Computed values

r²SCAN+U gives Ni2MoO5 [P1, #1] a unit cell volume (32 atoms) of 341.8 Å³ and a volume per atom of 10.68 Å³.